First-principles data

Compound & Symmetry & observed & Theory & Result \\
\hline
Sr$_{2}$Bi$_{2}$O$_{5}$ (strontium bismuth oxide) & P2$_{1}$/c & Sr2Bi2O5 (phase not stated): density = 6.628 g/cm³ (from XRD lattice parameters) & r²SCAN & energy above hull 16 meV/atom; cohesive energy 4.60 eV/atom; density 7.24 g/cm³; formation energy with spin-orbit coupling -2.030 eV/atom \\
ordered Rb$_{2}$Te$_{0.5}$Se$_{0.5}$ & P4/mmm & - & r2SCAN+rVV10 & energy above hull 13 meV/atom; cohesive energy 2.64 eV/atom; density 3.27 g/cm³; formation energy with spin-orbit coupling -1.216 eV/atom \\
Mg$_{2}$ZnNiO$_{4}$ (magnesium zinc nickel oxide) & P2/m & - & r2SCAN+U & energy above hull 35 meV/atom; density 5.25 g/cm³ \\
high-temperature monoclinic chromium(III) iodide & - & CrI3 (phase not stated): density = 5.32 g/cm³ (298 K), formation enthalpy = -205 kJ/mol (298 K) & r2SCAN+U+rVV10 & energy above hull 0.0 meV/atom; density 5.20 g/cm³; formation energy with spin-orbit coupling -0.553 eV/atom \\